DFT results

| compound | space group | system | theory | volume [Å³/atom] |
|---|---|---|---|---|
| Ag3GaSnO5 | P21/c | - | r2SCAN+rVV10 | 13.2 |
| KRb3Pd2H4 | Amm2, No. 38 | uniaxial strain ∥ [010]: -1.6% | DFT-r2SCAN | 22.7 |